Simulation summary

1. C34H28N4 (C2/m, monoclinic): r2SCAN + spin-orbit coupling valence-band spin splitting 0.00 meV, linear-in-k valence-band spin-splitting parameter 0.00 eV Å, spin-splitting energy ΔE (CB) 0.00 meV, spin-splitting parameter α of the conduction band 0.00 eV Å
2. AsBr6K3 (P21/c, monoclinic): r2SCAN + spin-orbit coupling valence-band spin splitting 0.00 meV, linear-in-k valence-band spin-splitting parameter 0.00 eV Å, spin-splitting energy ΔE (CB) 0.00 meV, spin-splitting parameter α of the conduction band 0.00 eV Å
3. pyrochlore cadmium pyrotantalate: r2SCAN + spin-orbit coupling valence-band spin splitting 0.00 meV, linear-in-k valence-band spin-splitting parameter 0.00 eV Å, spin-splitting energy ΔE (CB) 0.00 meV, spin-splitting parameter α of the conduction band 0.00 eV Å
4. CsGaO4Sr2 (Cmcm, orthorhombic): r2SCAN + spin-orbit coupling valence-band spin splitting 0.00 meV, linear-in-k valence-band spin-splitting parameter 0.00 eV Å, spin-splitting energy ΔE (CB) 0.00 meV, spin-splitting parameter α of the conduction band 0.00 eV Å
5. C12H18Cl3NO2Si2Ti (P-1): r2SCAN + spin-orbit coupling valence-band spin splitting 0.00 meV, linear-in-k valence-band spin-splitting parameter 0.00 eV Å, spin-splitting energy ΔE (CB) 0.00 meV, spin-splitting parameter α of the conduction band 0.00 eV Å
6. Al2Ca3F14Na2 (I213, cubic): r2SCAN + spin-orbit coupling valence-band spin splitting 4 meV, spin-splitting energy ΔE (CB) 0.00 meV
7. Ba2MgS2Cl2 (I4/mmm): r2SCAN + spin-orbit coupling valence-band spin splitting 0.00 meV, linear-in-k valence-band spin-splitting parameter 0.00 eV Å, spin-splitting energy ΔE (CB) 0.00 meV, spin-splitting parameter α of the conduction band 0.00 eV Å
8. AuGaLa2Se5 (Cmc21, orthorhombic): r2SCAN + spin-orbit coupling valence-band spin splitting 7 meV, linear-in-k valence-band spin-splitting parameter 0.35 eV Å, spin-splitting energy ΔE (CB) 0.00 meV, spin-splitting parameter α of the conduction band 0.08 eV Å
9. Ba3N6SrTc2 (P-3m1, trigonal): r2SCAN + spin-orbit coupling valence-band spin splitting 0.00 meV, linear-in-k valence-band spin-splitting parameter 0.00 eV Å, spin-splitting energy ΔE (CB) 0.00 meV, spin-splitting parameter α of the conduction band 0.00 eV Å
10. I7PoTa3 (P3m1, trigonal): r2SCAN + spin-orbit coupling valence-band spin splitting 24 meV, linear-in-k valence-band spin-splitting parameter 0.27 eV Å, spin-splitting energy ΔE (CB) 6 meV, spin-splitting parameter α of the conduction band 0.12 eV Å
11. Ag2S3 (Fdd2, orthorhombic): r2SCAN + spin-orbit coupling valence-band spin splitting 0.00 meV, spin-splitting energy ΔE (CB) 0.00 meV
12. Ge2K3O8Pa (P-3m1, trigonal): r2SCAN + spin-orbit coupling valence-band spin splitting 0.00 meV, linear-in-k valence-band spin-splitting parameter 0.00 eV Å, spin-splitting energy ΔE (CB) 0.00 meV, spin-splitting parameter α of the conduction band 0.00 eV Å